Calculated properties

Task: estimate the the Bethe-Salpeter equation for an X-ray absorption spectrum (on r²SCAN's bands) result for cesium fluorosulfate (CsSO3F) (P21/c, no. 14).
Answer: Bethe–Salpeter F 1s photoabsorption cross section at the lowest-energy peak 3.00 Mb